{"compound": "antiperovskite Mn3HgN", "space_group": "Pm-3m", "method": "LDA", "remark": "not the ground state; doubtful", "cell volume V [Å³]": 55.40, "number of formula units Z": 1, "volume per atom [Å³]": 11.08}